rhombohedral RbZn2BO3Br2 in R32 / r2SCAN / bulk elastic modulus 35 GPa
rutile titanium dioxide, Li_i / r2SCAN, against HSE06's band edges / donor ionization energy 0.10 eV / min(E_T − E_V, E_C − E_T) for the deepest defect level 0.10 eV